First-principles data

Within r²SCAN, Ti5Ru6Al (Immm) is found to have a conventional cell volume of 341.3 Å³ and a number of atoms in the cell of 24.

CrMoO4 (Cmmm) was studied in r2SCAN+U, where its volume of the unit cell equals 127.0 Å³, its number of atoms in the cell equals 12 and its volume per atom equals 10.58 Å³.

TmTl9 (Cmmm) was studied in r²SCAN, where its cell volume (Z = 2) equals 571.4 Å³.

Sc6Cr2InS3 (C2/m) was studied in r²SCAN (remark: not the ground state), where its cell volume (Z = 2) equals 486.3 Å³ and its volume per atom equals 20.26 Å³.

CsLiMgS2 (C2/m) was studied in PBEsol, where its volume of the unit cell equals 488.0 Å³ and its number of atoms in the cell equals 20.

CdGa2HfO6 (P-3m1) was studied in rVV10, where its unit cell volume equals 122.7 Å³ and its number of formula units Z equals 1.

SnHgS2 (P-3m1) was studied in PBEsol, where its unit cell volume (Z = 1) equals 100.5 Å³.

Bi5O7F (P-1) was studied in r2SCAN+rVV10, where its cell volume equals 441.5 Å³ and its number of atoms in the cell equals 26.

Sc3Pd2Au (P4/mmm) was studied in SG4, where its cell volume (6 atoms) equals 108.0 Å³.

cubic RuSe2 was studied in PBE, where its cell volume equals 215.7 Å³ and its number of atoms in the cell equals 12.

Within PBEsol, Ag12InSn2 (I4/m) is found to have a unit cell volume of 531.2 Å³, a number of atoms in the cell of 30 and a volume per atom of 17.71 Å³.

Ru4Rh2CoNiAl8 (Cmmm) was studied in PBEsol, where its unit cell volume (Z = 2) equals 409.5 Å³ and its volume per atom equals 12.80 Å³.

Within rev-vdW-DF2, GeBiSb3Te7 (P3m1) is found to have a unit cell volume of 384.5 Å³, a number of atoms in the cell of 12 and a volume per atom of 32.04 Å³.

Li5CuAs2 (P-6m2) was studied in r2SCAN+rVV10, where its cell volume (8 atoms) equals 120.5 Å³.

Ba2Y2CuPtO8 (Pnma) was studied in r2SCAN+U, where its unit-cell volume (56 atoms) equals 776.2 Å³.

Within SevenNet-l3i5+D3(BJ) (machine-learned potential), Ge3N4 (I-43d) is found to have a unit-cell volume (Z = 4) of 318.5 Å³ and a volume per atom of 11.38 Å³.